- cubic KCaCoH6 (F-43m): r2SCAN volume of the unit cell 390.6 Å³, number of formula units Z 4
- tetragonal Rb2Li2TiTe4 (P42/mcm): r2SCAN+rVV10 unit cell volume 608.4 Å³, number of formula units Z 2, volume per atom 33.80 Å³
- rhombohedral NaAs4O6Cl (R3m): vdW-DF3-opt2 unit-cell volume (hexagonal axes) 626.0 Å³, number of formula units Z 3
- hexagonal HfTiN2 (P-6m2): PET-MAD-S 1.6 (machine-learned potential) unit cell volume 42.06 Å³, number of formula units Z 1
- AgIr4Te8 (F-43m): r2SCAN+rVV10 cell volume (Z = 4) 1380 Å³
- tetragonal Ag7Pt2 (I4/mmm): PBEsol volume of the conventional unit cell 290.7 Å³, number of formula units Z 2, volume per atom 16.15 Å³
- monoclinic Tl2SeSO4F2 (Pm): PBEsol unit cell volume 190.7 Å³, number of formula units Z 1
- C40 TiSi2 (P6222): PET-OMAD-S (machine-learned potential) unit-cell volume (9 atoms) 124.1 Å³
- KNa2Cl3 (Immm): AM05 conventional cell volume 314.2 Å³, number of formula units Z 2
- tetragonal Ag2CdSiS4 (I-42m): PBEsol cell volume V 345.2 Å³, number of atoms in the cell 16, volume per atom 21.58 Å³
- red ZnP2: r2SCAN cell volume (24 atoms) 471.8 Å³
- tetragonal V3Cr (P4/mmm): HISS unit cell volume (Z = 1) 49.77 Å³